r²SCAN predicts that As4MnNi (P2/m) has a largest spin moment within a sphere of 3.05 μB. r²SCAN predicts that La3Mn4Sn4 (Immm) has a largest spin moment within a sphere of 4.05 μB and a best other order less best altermagnet of -115 meV per magnetic atom. r²SCAN gives B4MoU (Pbam) a largest spin moment within a sphere of 1.46 μB and a best other order less best altermagnet of -33 meV per magnetic atom. r2SCAN+rVV10 gives FrAcMnSe3 (Cmcm) a largest spin moment within a sphere of 4.21 μB. r²SCAN gives Y3CoAl3 (C2/m) a largest spin moment within a sphere of 1.21 μB. r²SCAN gives EuPt2Si2 (P4/nmm) a largest spin moment within a sphere of 6.70 μB. r²SCAN predicts that K3NpRh3S8 (R-3m) has a largest spin moment within a sphere of 2.87 μB. r²SCAN predicts that Ir2MnZn (Fm-3m) has a largest spin moment within a sphere of 3.49 μB. r²SCAN predicts that NbNi3V (Cmcm) has a largest spin moment within a sphere of 0.30 μB. r2SCAN+U predicts that F8Fe2Hf (I-42m) has a largest spin moment within a sphere of 3.46 μB, a mean spin splitting in the top 1 eV of filled states of 0.001 eV, a mean spin splitting in the bottom 1 eV of empty states of 0.036 eV and a best other order less best altermagnet of -0.1 meV per magnetic atom. r²SCAN predicts that Gd3NbO7 (Cmcm) has a largest spin moment within a sphere of 6.87 μB, a mean spin splitting in the top 1 eV of filled states of 0.008 eV, a mean spin splitting in the bottom 1 eV of empty states of 0.002 eV and a best other order less best altermagnet of 0.1 meV per magnetic atom. r²SCAN gives CeLiOTe (P4/nmm) a largest spin moment within a sphere of 0.94 μB. r²SCAN predicts that AgGeHfO5 (C2/c) has a largest spin moment within a sphere of 0.43 μB. r2SCAN+U gives Ba3Mo2O9Sc (Cm) a largest spin moment within a sphere of 1.02 μB. r²SCAN predicts that NbCoIr (P63/mmc) has a largest spin moment within a sphere of 1.09 μB. r²SCAN gives Co2GaNi (Cmcm) a largest spin moment within a sphere of 1.84 μB and a best other order less best altermagnet of -357 meV per magnetic atom.